[r2SCAN] Ga5AlCu2La2 in Amm2, orthorhombic: volume of the conventional unit cell = 383.1 Å³, number of formula units Z = 2
[HSE06] Al5CuRu4 in P-6m2, hexagonal: volume of the conventional unit cell (10 atoms) = 137.3 Å³
[PBEsol] Al2B6P2Sb5As in Cm, monoclinic: cell volume (32 atoms) = 575.1 Å³
[r²SCAN+rVV10] SnIn2S in I-42d, tetragonal: volume of the conventional unit cell (16 atoms) = 488.5 Å³
[PET-OMAD-S (machine-learned potential)] PbSnTe2 in R-3m: unit cell volume (hexagonal axes, 12 atoms) = 386.4 Å³
[LAK] Sn2ScKO6 in Pmm2, orthorhombic: unit cell volume (Z = 1) = 137.8 Å³
[B3LYP] CuMg2 in Fddd, orthorhombic: unit cell volume = 886.6 Å³, number of atoms in the cell = 48
[PET-OMAD-S (machine-learned potential)] Hg3Cd3S2Se4 in P1, triclinic: cell volume = 326.9 Å³, number of formula units Z = 1, volume per atom = 27.24 Å³
[PET-OMat-S (machine-learned potential)] CuIn5S4Se4 in P-42m: unit cell volume = 386.3 Å³, number of atoms in the cell = 14, volume per atom = 27.60 Å³
[PBEsol] Co4Ir5 in I4/mmm, tetragonal (remark: not the ground state): unit cell volume (Z = 2) = 226.2 Å³, volume per atom = 12.57 Å³
[r²SCAN+D3(BJ)] C26H20N2O4Te4 in C2/c: unit cell volume (224 atoms) = 2731 Å³
[PET-OMAD-S (machine-learned potential)] GaAlP2 in F-43m, cubic: cell volume = 1299 Å³, number of atoms in the cell = 64, volume per atom = 20.29 Å³
[LDA] MoF6 in P-31m: volume of the unit cell = 80.83 Å³, number of atoms in the cell = 7
[rMS-RPBEl] Pd in Fm-3m: unit-cell volume (4 atoms) = 59.22 Å³
[vdW-DF-C09] fcc Ir in Fm-3m: unit cell volume = 56.67 Å³, number of atoms in the cell = 4
[HSE06] Tl2TeCl2Br4 in I4/m, tetragonal: unit cell volume (18 atoms) = 608.8 Å³
[r2SCAN] Pt7Sn3 in C2/m: conventional cell volume = 338.8 Å³, number of atoms in the cell = 20
[r2SCAN] pyrite-type nickel disulfide in Pa-3, cubic: unit cell volume = 184.7 Å³, number of formula units Z = 4
[PBEsol] SnAg2Te3 in Cmc21, orthorhombic: unit cell volume (24 atoms) = 777.8 Å³, volume per atom = 32.41 Å³
[r²SCAN+U] RbCaCrO4 in P21/m: cell volume (Z = 2) = 238.6 Å³, volume per atom = 17.04 Å³
[r2SCAN] Be7Co4V3Si in Fm-3m, cubic: unit-cell volume (120 atoms) = 1169 Å³
[vdW-DF2] Ag3Br2Cl2 in P-1, triclinic: unit cell volume (7 atoms) = 192.0 Å³, volume per atom = 27.43 Å³
[LDA] W2Nb2SSe7 in P3m1, trigonal: unit-cell volume = 238.6 Å³, number of atoms in the cell = 12
[r2SCAN] VTaO5 in Pnma, orthorhombic: cell volume = 460.3 Å³, number of formula units Z = 4, volume per atom = 16.44 Å³